crystal	symmetry	functional	result
ordered Zr<sub>0.5</sub>Ti<sub>0.5</sub>B<sub>2</sub>	P6/mmm, no. 191	DFT-r2SCAN	bulk modulus 250 GPa
chromium tungsten oxide (CrWO<sub>3</sub>)	P2<sub>1</sub>/c, no. 14	r2SCAN+U	vibrational free energy (50 K) 67 meV/atom; vibrational free energy (100 K) 66 meV/atom; vibrational free energy (200 K) 58 meV/atom; vibrational free energy (298 K) 42 meV/atom; vibrational free energy (600 K) -41 meV/atom; vibrational free energy (1000 K) -207 meV/atom